Simulation summary

formula, symmetry, functional, remark, result
triclinic CuF₆Se, No. 2, r²SCAN, -, elastic constant (C45) -3.8 GPa; elastic constant (C46) 1.9 GPa; elastic constant (C56) 14.4 GPa
orthorhombic Ba₂GeSe, No. 63, r2SCAN+rVV10, -, elastic constant (C11) 72.7 GPa; elastic constant (C12) 25.5 GPa; elastic constant (C13) 28.2 GPa; elastic constant (C22) 52.6 GPa; elastic constant (C23) 15.5 GPa; elastic constant (C33) 60.1 GPa
monoclinic AgInMg₂S₄, No. 8, r²SCAN, -, elastic constant (C46) 0.0 GPa
tetragonal In₂LaMg₆, No. 123, r²SCAN, -, elastic constant (C11) 79.1 GPa; elastic constant (C12) 21.9 GPa; elastic constant (C13) 36.8 GPa; elastic constant (C33) 59.7 GPa; elastic constant (C44) 34.9 GPa; elastic constant (C66) 35.3 GPa
YNbRh2Bi2, Pmn21, r²SCAN, -, elastic constant (C44) 49.9 GPa; elastic constant (C55) 48.6 GPa; elastic constant (C66) 51.0 GPa
monoclinic Ag₂Pd₆Sn, No. 12, r²SCAN, elastically unstable, elastic constant (C44) 21.2 GPa; elastic constant (C55) 34.5 GPa; elastic constant (C66) 43.0 GPa; elastic constant (C15) -22.7 GPa; elastic constant (C25) 41.7 GPa; elastic constant (C35) -9.4 GPa
monoclinic iron tetrapolyvanadate, No. 14, r2SCAN+U, -, elastic constant (C11) 77.2 GPa; elastic constant (C12) 33.2 GPa; elastic constant (C13) 14.3 GPa; elastic constant (C22) 108 GPa; elastic constant (C23) 34.0 GPa; elastic constant (C33) 108 GPa
Tl2Cu(SO4)2·6H2O, P21/c, r²SCAN, -, elastic constant (C44) 9.1 GPa; elastic constant (C55) 15.1 GPa; elastic constant (C66) 5.9 GPa; elastic constant (C15) -7.5 GPa; elastic constant (C25) 0.7 GPa; elastic constant (C35) -3.4 GPa
monoclinic Ba₃GaSb, No. 12, r2SCAN+rVV10, -, elastic constant (C46) -4.9 GPa
triclinic Cs₂GeO₁₃P₄, No. 2, r²SCAN, -, elastic constant (C11) 101 GPa; elastic constant (C12) 18.9 GPa; elastic constant (C13) 22.3 GPa; elastic constant (C22) 79.7 GPa; elastic constant (C23) 6.7 GPa; elastic constant (C33) 49.9 GPa
monoclinic C₂H₅Cl, No. 14, r2SCAN+rVV10, -, elastic constant (C11) 15.4 GPa; elastic constant (C12) 6.5 GPa; elastic constant (C13) 5.8 GPa; elastic constant (C22) 17.6 GPa; elastic constant (C23) 5.3 GPa; elastic constant (C33) 13.9 GPa
YScAu4, P4/mmm, r²SCAN, -, elastic constant (C11) 150 GPa; elastic constant (C12) 101 GPa; elastic constant (C13) 89.7 GPa; elastic constant (C33) 222 GPa; elastic constant (C44) 44.4 GPa; elastic constant (C66) 79.8 GPa
orthorhombic AlIr₃Sc₂, No. 65, r²SCAN, -, elastic constant (C44) 110 GPa; elastic constant (C55) 107 GPa; elastic constant (C66) 99.3 GPa
C4H16Ga2MnN4S4, C2/c, r2SCAN+rVV10, -, elastic constant (C11) 47.4 GPa; elastic constant (C12) 15.2 GPa; elastic constant (C13) 13.9 GPa; elastic constant (C22) 28.9 GPa; elastic constant (C23) 13.7 GPa; elastic constant (C33) 54.2 GPa
Ba3SrSn2, Ibam, r²SCAN, -, elastic constant (C11) 26.6 GPa; elastic constant (C12) 16.0 GPa; elastic constant (C13) 8.0 GPa; elastic constant (C22) 44.8 GPa; elastic constant (C23) 16.5 GPa; elastic constant (C33) 35.2 GPa
orthorhombic AuCaRh, No. 74, r²SCAN, -, elastic constant (C44) 61.5 GPa; elastic constant (C55) 65.4 GPa; elastic constant (C66) 41.0 GPa
orthorhombic ordered SnTe₀.₅Se₀.₅, No. 26, r2SCAN+rVV10, -, elastic constant (C44) 17.4 GPa; elastic constant (C55) 13.3 GPa; elastic constant (C66) 35.6 GPa
NiAgIn4, P4/mmm, r²SCAN, -, elastic constant (C11) 117 GPa; elastic constant (C12) 52.0 GPa; elastic constant (C13) 55.6 GPa; elastic constant (C33) 100 GPa; elastic constant (C44) 33.2 GPa; elastic constant (C66) 32.7 GPa
cubic AlMnNbRu, No. 216, r²SCAN, -, elastic constant (C11) 202 GPa; elastic constant (C12) 142 GPa; elastic constant (C44) 114 GPa
VFe2Pt8, C2/m, r²SCAN, -, elastic constant (C11) 356 GPa; elastic constant (C12) 200 GPa; elastic constant (C13) 148 GPa; elastic constant (C22) 315 GPa; elastic constant (C23) 191 GPa; elastic constant (C33) 367 GPa
orthorhombic Gd₃NOTe₂, No. 62, r²SCAN, -, elastic constant (C44) 31.9 GPa; elastic constant (C55) 34.1 GPa; elastic constant (C66) 19.0 GPa
triclinic C₁₄H₁₅NO₂, No. 2, r2SCAN+rVV10, -, elastic constant (C11) 20.6 GPa; elastic constant (C12) 4.8 GPa; elastic constant (C13) 6.5 GPa; elastic constant (C22) 30.5 GPa; elastic constant (C23) 5.9 GPa; elastic constant (C33) 34.0 GPa
monoclinic CaO₆Te₂Zn, No. 15, r2SCAN+rVV10, -, elastic constant (C46) 3.1 GPa
monoclinic Ba₂CaO₈P₂, No. 12, r²SCAN, elastically unstable, elastic constant (C44) -8.2 GPa; elastic constant (C55) 25.3 GPa; elastic constant (C66) 19.0 GPa; elastic constant (C15) 2.0 GPa; elastic constant (C25) 1.1 GPa; elastic constant (C35) -12.2 GPa
triclinic C₅Co₃Sr₄, No. 2, r²SCAN, -, elastic constant (C45) -1.2 GPa; elastic constant (C46) 1.0 GPa; elastic constant (C56) 1.7 GPa
tetragonal LaMgSb₂, No. 129, r2SCAN+rVV10, -, elastic constant (C11) 96.1 GPa; elastic constant (C12) 35.7 GPa; elastic constant (C13) 35.8 GPa; elastic constant (C33) 86.4 GPa; elastic constant (C44) 32.6 GPa; elastic constant (C66) 39.5 GPa
monoclinic Ca₂In₃Pt₂Zn, No. 8, r²SCAN, -, elastic constant (C11) 93.1 GPa; elastic constant (C12) 57.2 GPa; elastic constant (C13) 45.1 GPa; elastic constant (C22) 104 GPa; elastic constant (C23) 79.1 GPa; elastic constant (C33) 95.5 GPa
tetragonal Ca₂MgPd₃Sn₄, No. 115, r²SCAN, -, elastic constant (C11) 89.5 GPa; elastic constant (C12) 51.6 GPa; elastic constant (C13) 71.3 GPa; elastic constant (C33) 107 GPa; elastic constant (C44) 19.1 GPa; elastic constant (C66) 24.4 GPa
monoclinic CsH₃Li₂O₃, No. 11, r²SCAN, -, elastic constant (C44) 19.9 GPa; elastic constant (C55) 10.0 GPa; elastic constant (C66) 15.5 GPa; elastic constant (C15) 1.4 GPa; elastic constant (C25) -1.7 GPa; elastic constant (C35) 8.1 GPa
monoclinic C₃Re₂U₂, No. 12, r²SCAN, -, elastic constant (C44) 96.4 GPa; elastic constant (C55) 93.3 GPa; elastic constant (C66) 116 GPa; elastic constant (C15) 31.3 GPa; elastic constant (C25) 6.4 GPa; elastic constant (C35) 18.4 GPa
monoclinic BaGeMgS₄, No. 11, r2SCAN+rVV10, -, elastic constant (C46) -0.3 GPa
monoclinic CuHfInS₃, No. 11, r²SCAN, -, elastic constant (C46) 5.7 GPa